[r2SCAN meta-GGA] SrNiGe2As in I4mm, tetragonal: conventional cell volume = 191.8 Å³, number of atoms in the cell = 10
[DFT (PBEsol)] ZrNb5N6 in P-6m2: cell volume V = 127.6 Å³, number of formula units Z = 1
[r2SCAN meta-GGA] CaYSeS in R3m, rhombohedral: unit cell volume (hexagonal axes) = 279.1 Å³, number of formula units Z = 3, volume per atom = 23.26 Å³
[r2SCAN meta-GGA] IrCoGeSi in P21: unit-cell volume = 103.2 Å³, number of formula units Z = 2, volume per atom = 12.89 Å³